Mg5In (R32) | PET-OMat-S (machine-learned potential) | volume of the conventional unit cell (hexagonal axes, Z = 3) 410.9 Å³
Ga4B2N4AsP (Cm) | r2SCAN meta-GGA | volume of the conventional unit cell 285.1 Å³ | number of formula units Z 2 | volume per atom 11.88 Å³
Al8AsPS4 (Amm2) | DFT (PBEsol) | volume of the conventional unit cell 551.4 Å³ | number of atoms in the cell 28
CsMn2PSe (No. 107) | r2SCAN+rVV10 | volume of the conventional unit cell (Z = 2) 252.0 Å³ | volume per atom 25.20 Å³
PdGa2Cl6 (No. 225) | r2SCAN+rVV10 | volume of the conventional unit cell 851.4 Å³ | number of atoms in the cell 36
La2ZrO5 (No. 62) | r2SCAN meta-GGA | volume of the conventional unit cell 501.4 Å³ | number of formula units Z 4
CdHg3S2Se2 (No. 156) | DFT (PBE) | volume of the conventional unit cell 228.9 Å³ | number of atoms in the cell 8 | volume per atom 28.61 Å³
Sr5Pt2Zn5 (No. 12) | r2SCAN meta-GGA | volume of the conventional unit cell (24 atoms) 655.0 Å³